Within r²SCAN+rVV10, Rh2Ge3Te3 (space group P-1) is found to have a unit cell volume of 726.7 Å³ and a number of formula units Z of 4.
Within rigid-ion Morse (force field), Mg2Zn3O5 (space group Imm2) is found to have a unit cell volume of 236.7 Å³, a number of atoms in the cell of 20 and a volume per atom of 11.84 Å³.
LuScAu2Sn2 (space group P-4m2) was studied in PET-OMAD-S (machine-learned potential), where its unit cell volume equals 137.1 Å³, its number of formula units Z equals 1 and its volume per atom equals 22.85 Å³.
aragonite-type SrCO3 was studied in DFT-PBEsol, where its unit cell volume (20 atoms) equals 255.0 Å³.
Within DFT-PBE, K2Na2Pb2P3N (space group Fmm2) is found to have a unit cell volume (40 atoms) of 1181 Å³.
Within DFT-r2SCAN, β-Sn3N4 (space group P63/m) is found to have a unit cell volume of 233.6 Å³ and a number of formula units Z of 2.
Within r²SCAN+rVV10, Th(NO3)2(OH)2·2H2O (space group C2/c) is found to have a unit cell volume (Z = 4) of 712.9 Å³ and a volume per atom of 9.380 Å³.
Cs2AgF6 (space group I4/mmm) was studied in r²SCAN+rVV10, where its unit cell volume (Z = 2) equals 353.5 Å³.